Task: estimate the r²SCAN result for V2Pd6Cu in Fmmm.
Answer: enthalpy of formation -0.24 eV/atom